First-principles data

When rhombohedral calcium zirconium nitride CaZrN₂ [R3̄m, no. 166] (temperature: 300, mass of: Ca, mass: 87.6) is calculated with Boltzmann equation in r²SCAN, with Ca's mass set to 87.6, the average lattice thermal conductivity at 300 K (BTE, r2SCAN) with the atomic mass of one element changed is 13.34 W/mK, the r2SCAN Boltzmann-transport lattice thermal conductivity κl along the best-conducting direction at 300 K after mass substitution on one element is 14.22 W/mK, the smallest principal component of the lattice thermal conductivity tensor at 300 K from the Boltzmann transport equation with r²SCAN and a modified mass for one element is 11.57 W/mK, the κ_lat anisotropy ratio (max/min) at 300 K from the r2SCAN phonon BTE with mass substitution on a single element is 1.23, the isotopically pure average lattice thermal conductivity at 300 K (r2SCAN, BTE, one element's mass changed) is 13.83 W/mK and the average phonon linewidth-to-frequency ratio at 300 K from the r2SCAN Boltzmann transport equation with the mass of one element modified is 2.20 %.
When rhombohedral Ba₂SrTeO₆ [R3̄, no. 148] (temperature: 300, mass of: O, mass: 4.0) is calculated with Boltzmann equation in r²SCAN, with O's mass set to 4, the average lattice thermal conductivity at 300 K (BTE, r2SCAN) with the atomic mass of one element changed is 1.25 W/mK, the r2SCAN Boltzmann-transport lattice thermal conductivity κl along the best-conducting direction at 300 K after mass substitution on one element is 1.39 W/mK, the smallest principal component of the lattice thermal conductivity tensor at 300 K from the Boltzmann transport equation with r²SCAN and a modified mass for one element is 1.19 W/mK, the κ_lat anisotropy ratio (max/min) at 300 K from the r2SCAN phonon BTE with mass substitution on a single element is 1.17, the isotopically pure average lattice thermal conductivity at 300 K (r2SCAN, BTE, one element's mass changed) is 1.26 W/mK and the average phonon linewidth-to-frequency ratio at 300 K from the r2SCAN Boltzmann transport equation with the mass of one element modified is 7.45 %.